Calculated properties

Na3Ba(NO3)4 in R32 by HSE06 hybrid DFT → calculated gap of one spin 5.11 eV
Mn3VS6 in R3, no. 146 by HSE06 hybrid DFT → calculated gap of one spin 2.52 eV
Mn2AuI8 in C2/m, no. 12 by HSE06 hybrid DFT → calculated gap of one spin 1.47 eV
Na3Ag2Cl6 in R-3m, no. 166 by HSE06 hybrid DFT → calculated gap of one spin 4.78 eV
BaLa(BO3)2 in R-3, no. 148 by HSE06 hybrid DFT → calculated gap of one spin 6.73 eV
MgRuIrO6 in P-31c, no. 163 by HSE06 hybrid DFT → calculated gap of one spin 1.12 eV
Li2PaPuSe4 in P2/m by HSE06 hybrid DFT → calculated gap of one spin 2.68 eV
Tl3CrU3S8 in R-3m, no. 166 by HSE06 hybrid DFT → calculated gap of one spin 2.71 eV